Cs$_6$PdSb$_2$ (space group No. 166)
functional: r²SCAN+rVV10
unit cell volume (hexagonal axes): 1192 Å³
number of formula units Z: 3
volume per atom: 44.16 Å³

Na$_2$PF (space group No. 143)
functional: PBEsol
unit cell volume: 223.5 Å³
number of formula units Z: 3

B$_2$PSb (space group No. 160)
functional: revTPSS
volume of the conventional unit cell (hexagonal axes, Z = 3): 176.9 Å³

CdIn$_4$P$_4$S (space group No. 160)
functional: r²SCAN+rVV10
unit cell volume (hexagonal axes, Z = 3): 762.9 Å³

YAgSe$_2$ (space group No. 113)
functional: PBEsol
unit cell volume (Z = 2): 187.8 Å³

CsLiZrF$_6$ (space group No. 149)
functional: PET-MAD-S 1.6+D3(BJ) (machine-learned potential)
unit cell volume (Z = 1): 163.9 Å³

CoPdNi$_4$ (space group No. 216)
functional: HSE06
remark: doubtful
volume of the unit cell (24 atoms): 301.4 Å³

PbTe (space group P63/mmc)
functional: MACE-MPA-0 (machine-learned potential)
unit cell volume (4 atoms): 143.1 Å³

PbSnSTe (space group No. 59)
functional: PET-OMat-S (machine-learned potential)
cell volume V: 240.1 Å³
number of formula units Z: 2

ThCoGe$_2$ (space group No. 71)
functional: r2SCAN
unit cell volume: 593.0 Å³
number of atoms in the cell: 32

Mg$_2$SSe (space group No. 216)
functional: r2SCAN
unit-cell volume: 1557 Å³
number of formula units Z: 16

beryllium perrhenate (space group No. 164)
functional: optB86b-vdW
cell volume V (Z = 1): 153.9 Å³
volume per atom: 13.99 Å³

NbMoVCrC$_2$ (space group No. 99)
functional: HSE06
volume of the conventional unit cell (Z = 1): 67.64 Å³

VB2O4 (space group C2/c)
functional: r²SCAN+U
cell volume (28 atoms): 224.6 Å³

La$_2$Rh$_3$Ni (space group No. 166)
functional: r2SCAN
unit cell volume (hexagonal axes): 324.4 Å³
number of atoms in the cell: 18

Ag$_2$BeCl$_4$ (space group No. 121)
functional: r²SCAN+rVV10
unit cell volume (14 atoms): 342.9 Å³
volume per atom: 24.49 Å³

MnP-type NiSi (space group Pnma)
functional: PBE
cell volume V: 97.71 Å³
number of atoms in the cell: 8

AlB$_2$N$_3$ (space group No. 119)
functional: optPBE-vdW
unit-cell volume (12 atoms): 89.30 Å³

CaAgAsO$_4$ (space group No. 63)
functional: N12
unit cell volume (Z = 4): 383.7 Å³

cesium lead bromide (space group No. 140)
functional: PBEsol
unit cell volume: 784.3 Å³
number of atoms in the cell: 20

NiPt (space group No. 221)
functional: vdW-DF3-opt2
volume of the unit cell (Z = 1): 25.83 Å³

BaGa2GeS6 (space group P1)
functional: r2SCAN
unit-cell volume: 236.6 Å³
number of formula units Z: 1

Si$_3$As$_4$ (space group No. 176)
functional: PET-OMat-S (machine-learned potential)
conventional cell volume (Z = 2): 357.3 Å³
volume per atom: 25.52 Å³

MnCo$_4$ZnGe$_2$ (space group No. 123)
functional: r2SCAN
unit cell volume: 92.16 Å³
number of atoms in the cell: 8
volume per atom: 11.52 Å³